DFT results

Compound; Space group; Method; Result
Ac2 Cu1 O4; I4/mmm, tetragonal; r²SCAN; formation energy -2.8 eV per atom
Ga3 Ir4 Sc1; P4/mmm, tetragonal; r²SCAN; "elastic constant (C11) 343 GPa; elastic constant (C12) 150 GPa; elastic constant (C13) 200 GPa; elastic constant (C33) 246 GPa; elastic constant (C44) 99.0 GPa; elastic constant (C66) 130 GPa"